Computed values

Task: estimate the HSE06 result for rhombohedral barium hafnium sulfide in R-3c, No. 167.
Answer: cell volume V (hexagonal axes, 30 atoms) 739.0 Å³

Q: What does GFN1-xTB (tight binding) give for triclinic HgCu2BrCl2I in P1, No. 1?
A: The cell volume V (7 atoms) is 198.1 Å³.

Task: estimate the PBEsol result for perovskite potassium zinc fluoride.
Answer: cell volume V (5 atoms) 66.54 Å³

Q: What does r2SCAN+rVV10 give for rhombohedral tin niobate in R3m, No. 160?
A: The cell volume V (hexagonal axes, 27 atoms) is 378.8 Å³.